Computed values

formula, symmetry, case, theory, remark, result
half-Heusler TiRhSb, -, electrons in the conduction band, r2SCAN with spin–orbit coupling, "The undoped crystal's own electrons and holes change the coefficient by 10 μV/K or more up to 10¹⁹ per cm³ at 900 K, and the second set's often at heavier doping and lower temperature too. Those values hang on the gap, and on giving electrons and holes the same relaxation time", Seebeck coefficient at 300 K (doping 1e+18 per cm³) -548 μV/K; Seebeck coefficient at 300 K (doping 1e+19 per cm³) -351 μV/K; Seebeck coefficient at 300 K (doping 1e+20 per cm³) -168 μV/K; Seebeck coefficient at 300 K (doping 1e+21 per cm³) -56 μV/K
Zr₂Ir₆B, Fm3̄m, -, r2SCAN, -, nearest neighbours (Ir–B) 2.08 Å; nearest neighbours (Zr–Ir) 2.85 Å
TiIn3, I4/mmm, -, LDA, -, lowest optical phonon at the zone centre (negative if imaginary) 81.99 cm⁻¹
Ga₂TeS₂, Cc, F dopant on a Te site (F(Te)), r2SCAN+rVV10 with HSE06 band edges, -, transition level above valence band (+1/-1) 1.34 eV; transition level below conduction band (+1/-1) 1.19 eV
KPb2Br5, I4/mcm, electrons, HSE06 with spin–orbit coupling, -, highest power factor over relaxation time (300 K) 6.5 ×10¹⁰ W/(m K² s); highest power factor over relaxation time (600 K) 13 ×10¹⁰ W/(m K² s); highest power factor over relaxation time (900 K) 19 ×10¹⁰ W/(m K² s)
Gd₅V₂O₁₂, C2, at T = 300 K, r2SCAN+U, -, cubic forces at classical thermal displacements percent of harmonic 15; four phonon percent of heat carrying phonons scattering 5; tunnelling percent of conductivity 7
Y₂Au₇Al₁₂, P3̄, -, r2SCAN, -, "electrons per atom (filled shells, Y 4d) 2.1; band centre from the Fermi level (filled shells, Y 4d) -2.71 eV; electrons per atom (filled shells, Au 5d) 9.5; band centre from the Fermi level (filled shells, Au 5d) -6.12 eV; electrons per atom (filled shells, Al 3p) 2.3; band centre from the Fermi level (filled shells, Al 3p) -4.00 eV"
half-Heusler ErNiSb, -, electrons in the conduction band, r2SCAN with spin–orbit coupling, "The undoped crystal's own electrons and holes change the coefficient by 10 μV/K or more up to 10¹⁹ per cm³ at 600 K and up to 10²⁰ at 900 K, and the second set's often at heavier doping and lower temperature too. Those values, of which some even have their sign reversed, hang on the gap, and on giving electrons and holes the same relaxation time. In the DFT code and without spin-orbit coupling, HSE06 gives these bands a gap of 0.42 eV", Seebeck coefficient at 300 K (doping 1e+18 per cm³) -607 μV/K; Seebeck coefficient at 300 K (doping 1e+19 per cm³) -412 μV/K; Seebeck coefficient at 300 K (doping 1e+20 per cm³) -218 μV/K; Seebeck coefficient at 300 K (doping 1e+21 per cm³) -61 μV/K
WSi, P2₁3, uniaxially strained by +3% along [111], HSE06, -, calculated band gap 0.00 eV
double perovskite NaGdMgWO₆, -, at T = 600 K, r2SCAN, -, lattice thermal conductivity (a) 2.3 W/(m K); lattice thermal conductivity (b) 2.4 W/(m K); lattice thermal conductivity (c) 2.0 W/(m K)
Ga₂Al₂B₃P₇, Imm2, -, r2SCAN, -, bulk modulus 113 GPa
BiInTe2, R-3m, -, r2SCAN+rVV10, -, elastic constant (C11) 74.2 GPa; elastic constant (C12) 16.3 GPa; elastic constant (C13) 27.1 GPa; elastic constant (C33) 48.6 GPa; elastic constant (C44) 41.8 GPa; elastic constant (C14) 21.2 GPa